First-principles data

crystal & symmetry & theory & result \\
\hline
LaPRu$_{2}$Sn & P4/nmm & DFT-r2SCAN & interband imaginary permittivity ε″ at 0.5 eV 49; interband imaginary permittivity ε″ at 0.75 eV 23; interband imaginary permittivity ε″ at 1 eV 22; interband imaginary permittivity ε″ at 1.25 eV 27; interband imaginary permittivity ε″ at 1.5 eV 28; interband imaginary permittivity ε″ at 2 eV 20 \\
CaCuZn$_{11}$ & C2/m & DFT-r2SCAN & interband imaginary permittivity ε″ at 0.5 eV 122; interband imaginary permittivity ε″ at 0.75 eV 70; interband imaginary permittivity ε″ at 1 eV 47; interband imaginary permittivity ε″ at 1.25 eV 30; interband imaginary permittivity ε″ at 1.5 eV 28; interband imaginary permittivity ε″ at 2 eV 26 \\
AlCu & P2$_{1}$/m & DFT-r2SCAN & interband imaginary permittivity ε″ at 3 eV 19; interband imaginary permittivity ε″ at 5 eV 6.1 \\
Ti2Zn2C & R-3m & DFT-r2SCAN & interband imaginary permittivity ε″ at 0.5 eV 36; interband imaginary permittivity ε″ at 0.75 eV 46; interband imaginary permittivity ε″ at 1 eV 57; interband imaginary permittivity ε″ at 1.25 eV 60; interband imaginary permittivity ε″ at 1.5 eV 45; interband imaginary permittivity ε″ at 2 eV 26 \\
Au$_{6}$SiSr & R$\bar{3}$m & DFT-r2SCAN & interband imaginary permittivity ε″ at 3 eV 9.4; interband imaginary permittivity ε″ at 5 eV 4.8 \\
BiIrMg$_{3}$ & Pmma & DFT-r2SCAN & interband imaginary permittivity ε″ at 0.5 eV 32; interband imaginary permittivity ε″ at 0.75 eV 18; interband imaginary permittivity ε″ at 1 eV 12; interband imaginary permittivity ε″ at 1.25 eV 13; interband imaginary permittivity ε″ at 1.5 eV 15; interband imaginary permittivity ε″ at 2 eV 18 \\
HoRh2Ge2 & I4/mmm & DFT-r2SCAN & interband imaginary permittivity ε″ at 3 eV 9.5; interband imaginary permittivity ε″ at 5 eV 8.0 \\
Pt$_{2}$Sn$_{5}$ & R$\bar{3}$m & DFT-r2SCAN & interband imaginary permittivity ε″ at 0.5 eV 66; interband imaginary permittivity ε″ at 0.75 eV 51; interband imaginary permittivity ε″ at 1 eV 58; interband imaginary permittivity ε″ at 1.25 eV 40; interband imaginary permittivity ε″ at 1.5 eV 31; interband imaginary permittivity ε″ at 2 eV 34 \\